Calculated properties

Calculations on ScSeO3Cl (space group P21/m) with SevenNet-l3i5 (machine-learned potential) yield a cell volume V of 216.4 Å³ and a number of atoms in the cell of 12. With SevenNet-l3i5 (machine-learned potential), we obtain for BaRuRhP2 (space group I-4m2) a cell volume V (Z = 2) of 203.6 Å³. With optB86b-vdW, we obtain for alpha-germanium(II) selenide a cell volume V (Z = 4) of 186.1 Å³. Calculations on MgGeSi₂N₄ (space group #82) with MACE-MPA-0 (machine-learned potential) yield a cell volume V of 187.2 Å³ and a number of formula units Z of 2. Calculations on K₂MnI₆ (space group #225) with PBEsol yield a cell volume V (Z = 4) of 1319 Å³. Calculations on Mg12Cd4Te15Se (space group R3m) with HSEsol yield a cell volume V (hexagonal axes) of 3158 Å³ and a number of formula units Z of 3. With r2SCAN, we obtain for rock-salt tantalum(IV) carbide (space group #225) a cell volume V (Z = 4) of 88.83 Å³. With PBE, we obtain for Pb₂HfTiO₆ (space group #25) a cell volume V of 139.4 Å³ and a number of formula units Z of 1. Calculations on 3R-niobium(IV) sulfide with vdW-DF3-opt2 yield a cell volume V (hexagonal axes, Z = 3) of 171.8 Å³. Calculations on Cd₄HgS₅ (space group #119) with TPSS yield a cell volume V of 526.8 Å³, a number of atoms in the cell of 20 and a volume per atom of 26.34 Å³. Calculations on double perovskite cesium sodium iron chloride (space group #225) with LAK yield a cell volume V (40 atoms) of 1101 Å³. Calculations on WIr₂ (space group #62) with LDA yield a cell volume V of 170.9 Å³ and a number of formula units Z of 4. With HSEsol, we obtain for RuIn₃ (space group #136) a cell volume V (Z = 4) of 346.7 Å³. Calculations on Cd₂HgSeTe₂ (space group #44) with r2SCAN+SOC yield a cell volume V of 319.4 Å³, a number of formula units Z of 2 and a volume per atom of 26.62 Å³. With r2SCAN, we obtain for LiMnS₂ (space group #141) a cell volume V (Z = 8) of 520.6 Å³. Calculations on LaAlZrO₅ (space group #2) with r2SCAN yield a cell volume V (16 atoms) of 218.4 Å³ and a volume per atom of 13.65 Å³.